Computed values

Within DFT-r2SCAN, Au2CuAlTe4 (#39) is found to have a unit cell volume (Z = 4) of 915.1 Å³ and a volume per atom of 28.60 Å³. Within DFT-PBE, cubic perovskite BaMoO3 (Pm-3m) is found to have a unit cell volume (5 atoms) of 67.17 Å³. Within PET-OMAD-S (machine-learned potential), hafnium disilicide (#180) is found to have a unit cell volume of 142.3 Å³ and a number of formula units Z of 3. Within PET-OMat-S (machine-learned potential), NiSn3Pb (#20) is found to have a unit cell volume of 509.3 Å³ and a number of atoms in the cell of 20. Within mBEEF, Zn2SnSiN4 (#82) is found to have a unit cell volume of 190.0 Å³, a number of formula units Z of 2 and a volume per atom of 11.88 Å³. Within DFT-PBE, Sc6Cr2CN (Fm-3m) is found to have a unit cell volume of 729.5 Å³ and a number of atoms in the cell of 40. NaSc2Ti4Nb4N11 (#164) was studied in DFT-r2SCAN, where its unit cell volume (22 atoms) equals 231.2 Å³. Within DFT-r2SCAN, n = 2 Ruddlesden–Popper Sr3Ti2O7 is found to have a unit cell volume of 309.8 Å³, a number of atoms in the cell of 24 and a volume per atom of 12.91 Å³. Within DFT-r2SCAN, SnGe (#186) is found to have a unit cell volume of 115.0 Å³ and a number of formula units Z of 2. YNiB2 (#38) was studied in DFT-HSE06, where its unit cell volume (Z = 2) equals 108.4 Å³ and its volume per atom equals 13.55 Å³. Within r2SCAN+D3(BJ), Pd2Zn3 (#166) is found to have a unit cell volume (hexagonal axes) of 206.2 Å³, a number of atoms in the cell of 15 and a volume per atom of 13.75 Å³. Within DFT-PBE, ε-Cu3Sn (#59) is found to have a unit cell volume of 117.3 Å³, a number of atoms in the cell of 8 and a volume per atom of 14.66 Å³. Within r2SCAN+rVV10, BiScSnO5 (#139) is found to have a unit cell volume of 502.4 Å³, a number of atoms in the cell of 32 and a volume per atom of 15.70 Å³. NbRuRhGa (#99) was studied in DFT-PBE, where its unit cell volume (Z = 1) equals 59.91 Å³. Within DFT-r2SCAN, cesium hypophosphite (#62) is found to have a unit cell volume of 444.0 Å³ and a number of formula units Z of 4. Within BEEF-vdW, Ti4HfSiN2 (#187) is found to have a unit cell volume (Z = 1) of 109.2 Å³. Within r2SCAN+D4, LuBiAlTe3 (P-3m1) is found to have a unit cell volume (12 atoms) of 411.2 Å³. AuCu3-type LuPt3 was studied in revPBE, where its unit cell volume (4 atoms) equals 69.20 Å³. Ag (Fm-3m) was studied in DFT (LDA), where its unit cell volume (4 atoms) equals 64.06 Å³. Ta2W2Se5Te3 (P3m1) was studied in rev-vdW-DF2, where its unit cell volume (12 atoms) equals 276.8 Å³ and its volume per atom equals 23.07 Å³. CdSn2GeO4 (#8) was studied in rev-vdW-DF2, where its unit cell volume (16 atoms) equals 282.3 Å³. TiMoPt4Ag2 (P-4m2) was studied in EAM (force field), where its unit cell volume equals 125.2 Å³ and its number of atoms in the cell equals 8. LiGeBO3 (#4) was studied in DFT-HSE06, where its unit cell volume (12 atoms) equals 164.5 Å³. nickel germanide (#63) was studied in DFT-r2SCAN, where its unit cell volume (Z = 4) equals 104.0 Å³.